Calculated properties

- corundum-type Ti2O3 (R-3c): MS2 Ti spin moment 0.00 μB